Computed values

1. Bi4MgO9 (bismuth magnesium oxide) (space group P2/c, No. 13): r2SCAN shifted to the HSE06 gap long-wavelength index of refraction 2.32, electronic dielectric constant 5.38, real part of the complex refractive index at 589 nm 2.49, Δn(λ → ∞) 0.150, refractive-index anisotropy at 589 nm 0.177, absorption threshold for vertical transitions at α = 1 μm⁻¹ 2.58 eV
2. RbTl(H2PO4)2 (space group P2_1, No. 4): r2SCAN energy above hull (E_hull) 3 meV per atom, energy of cohesion 4.41 eV per atom, ρ 3.84 g/cm3, energy of formation including the spin-orbit interaction -1.798 eV per atom
3. BaAg2S2 (space group P-3m1), electrons: r2SCAN+SOC Seebeck coefficient α for a doping density of 1e+18/cm³ at 900 K -446 uV/K, Seebeck coefficient α for a doping density of 1e+19/cm³ at 900 K -254 uV/K, Seebeck coefficient α for a doping density of 1e+20/cm³ at 900 K -100 uV/K
4. Rh-Pt compound RhPt2 (space group Immm, No. 71): PBEsol mean atomic volume 14.5 Å³/atom
5. Y-Sc-Ru-Pt compound YScRuPt (space group P4mm, No. 99): r2SCAN (remark: metallic, and in good metals electrons carry most of the heat) Pugh ratio (K/G) 2.29, P-wave velocity VP 4.73 km s⁻¹, transverse speed of sound 2.49 km s⁻¹, average elastic wave velocity vm 2.78 km s⁻¹, Debye temperature TD 313 K, lower limit of lattice thermal conductivity 0.77 W/(m K)
6. LaAgSnSe3 (space group Pnma), 119Sn Mössbauer spectrum: r2SCAN+rVV10 δIS (Sn, rel. to CaSnO3 or SnO2) 3.75 mm/s, tin quadrupole splitting Δ 0.52 mm/s, principal component of the electric field gradient at the tin site -6.17 ×10²¹ V/m², ηQ(Sn) 0.32
7. ZnBe3Te4 (space group P-43m), interstitial Be, in the growth that favours it most: r2SCAN with HSE06 band edges (remark: further charges may be stable) ΔHf (EF = E_VBM + Eg/2) 3.40 eV
8. P4/nmm ZrSiS(001) on P-4m2 InGaP2(001) [zincblende (100)]: r2SCAN+rVV10 with HSE06 band edges (remark: this method failed a lab check: a barrier's change between two metals on one substrate) n-type barrier height 1.67 eV, p-type barrier height 0.11 eV
9. Mg-Zr-Cu compound Mg14ZrCu (space group P-6m2, No. 187): r2SCAN width of the hyperbolic region 0.00 eV, average interband ε₂ between 800 and 2500 nm 72
10. Ca2Ag5F12 (space group P-1): r2SCAN computed band gap 0.47 eV
11. LaCuSe2 (lanthanum copper selenide) (space group P2_1/c, No. 14), interstitial hydrogen atom: r2SCAN with HSE06 band edges ε(+/0) − Ev 0.61 eV, Ec − ε(+/0) 1.12 eV, ε(0/−) − Ev 0.74 eV, Ec − ε(0/−) 0.98 eV
12. Li2CeYTe4 (lithium cerium yttrium telluride) (space group P2/m, No. 10): r2SCAN+rVV10 electron mass 6° off the c-axis 0.48 m0, electron effective mass me* along the b direction 0.52 m0, effective mass of conduction electrons along a direction inclined 6° to the reciprocal lattice vector a* 0.58 m0
13. cuprous oxide (space group Cmcm, No. 63): r2SCAN+SOC (remark: The undoped crystal's own electrons and holes change the coefficient by 10 μV/K or more up to 10¹⁸ per cm³ at 600 K and up to 10¹⁹ at 900 K, and the second set's often at heavier doping and lower temperature too. Those values, of which some even have their sign reversed, hang on the gap, and on giving electrons and holes the same relaxation time. r2SCAN usually makes a gap too narrow. HSE06 gives these bands a gap of 1.89 eV) intrinsic a-axis thermopower at 600 K -186 uV/K, intrinsic a-axis thermopower at 900 K -135 uV/K, Sb (undoped, 600 K) 386 uV/K, Sb (undoped, 900 K) 199 uV/K, c-axis Seebeck coefficient αc (undoped, T = 600 K) -270 uV/K, c-axis Seebeck coefficient αc (undoped, T = 900 K) -200 uV/K
14. Pt-In compound Pt2In3 (space group P-3m1, No. 164): r2SCAN a-axis plasma energy 5.9 eV, plasma energy along the c axis 4.2 eV
15. Sr5SiSb2 (space group Pnma, No. 62): r2SCAN+rVV10 energy above hull (E_hull) 3 meV per atom, energy of cohesion 3.51 eV per atom, ρ 4.15 g/cm3, energy of formation including the spin-orbit interaction -0.994 eV per atom
16. Ta-V-Ru compound TaVRu (space group I4mm, No. 107): r2SCAN Neel temperature 82 K, T_ord (mean field) 97 K, total magnon bandwidth W_mag 135 meV